DFT results

| Crystal | Space group | Theory | Wavenumber of the lowest-lying optical phonon at the Brillouin zone centre (negative if imaginary) [cm^-1] |
|---|---|---|---|
| Ba2SrTi3O9 | P-3m1 | MACE-MPA-0 (machine-learned potential) | -199.1 |